First-principles data

Calculations on the lanthanum gold germanide La5Au2Ge2 (Cmce) with r²SCAN yield a V_zz(Ge) of 9.24 ×10²¹ V/m², an EFG asymmetry parameter η at the Ge site of 0.34, an absolute value of the nuclear quadrupole coupling constant of germanium of 43.8 MHz and a maximum germanium nuclear quadrupole resonance (NQR) frequency of 7.23 MHz.
Calculations on TlZr2C MAX phase with r²SCAN yield a V_zz(C) of 0.17 ×10²¹ V/m² and an EFG asymmetry parameter η at the C site of 0.00.
With r²SCAN, we obtain for the yttrium platinum phosphide YPtP (P63/mmc) a V_zz(P) of -3.68 ×10²¹ V/m² and an EFG asymmetry parameter η at the P site of 0.00.
Calculations on the zinc cobalt iron oxide Zn3Co2Fe12O24 (Imm2) with r²SCAN+U yield a V_zz(Co) of -16.1 ×10²¹ V/m², an EFG asymmetry parameter η at the Co site of 0.00, an absolute value of the nuclear quadrupole coupling constant of cobalt of 163 MHz and a maximum cobalt nuclear quadrupole resonance (NQR) frequency of 35.0 MHz.
With r²SCAN+U+rVV10, we obtain for CrCsGe2Cl8 (P-3) a V_zz(Cs) of -4.31 ×10²¹ V/m², an EFG asymmetry parameter η at the Cs site of 0.00, an absolute value of the nuclear quadrupole coupling constant of cesium of 0.357 MHz, a maximum cesium nuclear quadrupole resonance (NQR) frequency of 0.077 MHz, a V_zz(Cr) of -0.125 ×10²¹ V/m² and an EFG asymmetry parameter η at the Cr site of 0.00.
Calculations on Mn3CrO6 (P1) with r²SCAN+U yield a V_zz(Cr) of -1.82 ×10²¹ V/m², an EFG asymmetry parameter η at the Cr site of 0.26, an absolute value of the nuclear quadrupole coupling constant of chromium of 6.59 MHz and a maximum chromium nuclear quadrupole resonance (NQR) frequency of 3.33 MHz.
Calculations on the calcium protactinium hydride Ca2PaH8 (Immm) with r²SCAN yield a V_zz(Ca) of 0.86 ×10²¹ V/m², an EFG asymmetry parameter η at the Ca site of 0.20, an absolute value of the nuclear quadrupole coupling constant of calcium of 0.853 MHz and a maximum calcium nuclear quadrupole resonance (NQR) frequency of 0.182 MHz.
With r²SCAN, we obtain for the manganese cobalt gallium silicide Mn2Co4GaSi (R-3m) a V_zz(Mn) of 0.08 ×10²¹ V/m², an EFG asymmetry parameter η at the Mn site of 0.00, an absolute value of the nuclear quadrupole coupling constant of manganese of 0.608 MHz, a maximum manganese nuclear quadrupole resonance (NQR) frequency of 0.183 MHz, a V_zz(Ga) of 0.27 ×10²¹ V/m² and an EFG asymmetry parameter η at the Ga site of 0.00.
Calculations on La6C3F2 (C2/m) with r²SCAN yield a V_zz(F) of -0.05 ×10²¹ V/m² and an EFG asymmetry parameter η at the F site of 0.06.
With r²SCAN, we obtain for intermetallic BaPd2Cu3 (P6/mmm) a V_zz(Ba) of 12.2 ×10²¹ V/m², an EFG asymmetry parameter η at the Ba site of 0.00, an absolute value of the nuclear quadrupole coupling constant of barium of 69.4 MHz, a maximum barium nuclear quadrupole resonance (NQR) frequency of 34.7 MHz, a V_zz(Pd) of -8.47 ×10²¹ V/m² and an EFG asymmetry parameter η at the Pd site of 0.00.
With r²SCAN, we obtain for the yttrium palladium sulfide YPd3S4 (Pm-3n) a V_zz(Y) of 0.00 ×10²¹ V/m², a V_zz(S) of -10.3 ×10²¹ V/m², an EFG asymmetry parameter η at the S site of 0.00, an absolute value of the nuclear quadrupole coupling constant of sulfur of 17.2 MHz and a maximum sulfur nuclear quadrupole resonance (NQR) frequency of 8.61 MHz.
With r²SCAN, we obtain for RbGa2P5O16 (Pc) a V_zz(Rb) of 2.54 ×10²¹ V/m², an EFG asymmetry parameter η at the Rb site of 0.11, an absolute value of the nuclear quadrupole coupling constant of rubidium of 8.20 MHz and a maximum rubidium nuclear quadrupole resonance (NQR) frequency of 4.11 MHz.